Calculated properties

| formula | symmetry | system | method | calculated smallest direct bandgap minus fundamental bandgap of an isolated layer [eV] | monolayer ionization potential [eV] | vacuum level offset ΔE_vac between the two sides of an isolated layer [eV] | calculated band gap increase from bulk to freestanding monolayer [eV] | total magnetic moment per area of an isolated single layer [μB per nm²] |
|---|---|---|---|---|---|---|---|---|
| monoclinic As2 S3 Se2 Ti1 | C2 | - | vdW-DF-cx | 0.00 | 5.37 | 0.00 | 0.20 | 0 |
| Zr5S9Cl2 | C2/m | - | r²SCAN+rVV10 | 0.00 | 7.05 | 0.00 | 0.18 | 0 |
| rhombohedral Sb1 Se3 Si1 | R-3 | - | rev-vdW-DF2 | 0.45 | 5.62 | 0.00 | 0.80 | 0 |
| hexagonal Cl2 H1 Y1 | P63/mmc | - | rev-vdW-DF2 | 0.08 | 7.51 | 0.00 | 0.35 | 0 |
| trigonal Bi1 I1 Te1 | P3m1 | - | r²SCAN+rVV10 | 0.35 | 6.01 | 0.38 | 0.39 | 0 |
| orthorhombic Cl1 O1 Rh1 | Pmmn | orbitals: Cl O Rh | r²SCAN+rVV10 | 0.08 | 5.84 | 0.00 | 0.12 | 0 |